Computed values

[r2SCAN] Al5Rh4Nb (P4/mmm, no. 123): mean atoms-in-molecules (AIM) charge on Nb = 0.02 e, mean atoms-in-molecules (AIM) charge on Rh = -2.19 e, mean atoms-in-molecules (AIM) charge on Al = 1.75 e
[r2SCAN+U] MoCaF5 (P21/c, no. 14): mean atoms-in-molecules (AIM) charge on Ca = 1.71 e, mean atoms-in-molecules (AIM) charge on Mo = 2.19 e, mean atoms-in-molecules (AIM) charge on F = -0.78 e
[r2SCAN] Ga3RhTa2 (P63/mmc, no. 194): mean atoms-in-molecules (AIM) charge on Ta = 0.78 e, mean atoms-in-molecules (AIM) charge on Rh = -1.23 e, mean atoms-in-molecules (AIM) charge on Ga = -0.11 e
[r2SCAN] GaCrMo2 (Ama2, no. 40): mean atoms-in-molecules (AIM) charge on Mo = -0.01 e, mean atoms-in-molecules (AIM) charge on Cr = 0.41 e, mean atoms-in-molecules (AIM) charge on Ga = -0.38 e
[r2SCAN] Cu2Mn2Sr3As4 (P-3m1, no. 164): mean atoms-in-molecules (AIM) charge on Sr = 1.43 e, mean atoms-in-molecules (AIM) charge on Mn = 0.84 e, mean atoms-in-molecules (AIM) charge on Cu = -0.12 e, mean atoms-in-molecules (AIM) charge on As = -1.43 e
[r2SCAN+rVV10] Rb2H2Te (C2/c, no. 15): mean atoms-in-molecules (AIM) charge on Rb = 0.77 e, mean atoms-in-molecules (AIM) charge on H = -0.03 e, mean atoms-in-molecules (AIM) charge on Te = -1.48 e
[r2SCAN] Ga9Pd4La11 (Cmmm, no. 65): mean atoms-in-molecules (AIM) charge on La = 1.25 e, mean atoms-in-molecules (AIM) charge on Pd = -1.21 e, mean atoms-in-molecules (AIM) charge on Ga = -0.99 e
[r2SCAN] Nb4FeS8 (P63/mmc, no. 194): mean atoms-in-molecules (AIM) charge on Fe = 1.21 e, mean atoms-in-molecules (AIM) charge on Nb = 1.60 e, mean atoms-in-molecules (AIM) charge on S = -0.95 e
[r2SCAN] CaScSn (P4/nmm): mean atoms-in-molecules (AIM) charge on Ca = 1.36 e, mean atoms-in-molecules (AIM) charge on Sc = 1.23 e, mean atoms-in-molecules (AIM) charge on Sn = -2.59 e
[r2SCAN] GaTa6Sb (Pm-3, no. 200): mean atoms-in-molecules (AIM) charge on Ta = 0.31 e, mean atoms-in-molecules (AIM) charge on Ga = -0.73 e, mean atoms-in-molecules (AIM) charge on Sb = -1.14 e
[r2SCAN] Ba4NaSb3O12 (Im-3m, no. 229): mean atoms-in-molecules (AIM) charge on Na = 0.88 e, mean atoms-in-molecules (AIM) charge on Ba = 1.60 e, mean atoms-in-molecules (AIM) charge on Sb = 2.99 e, mean atoms-in-molecules (AIM) charge on O = -1.35 e
[r2SCAN+rVV10] Ag2NaCl4 (Imma, no. 74): mean atoms-in-molecules (AIM) charge on Na = 0.87 e, mean atoms-in-molecules (AIM) charge on Ag = 0.74 e, mean atoms-in-molecules (AIM) charge on Cl = -0.59 e